DFT results

[r²SCAN] Zr73Si27 metallic glass (remark: a learned potential made the glass): density = 5.981 g cm⁻³, ⟨CN⟩ = 12.007, average bond length = 3.098 Å, formation energy per atom = -0.440 eV/atom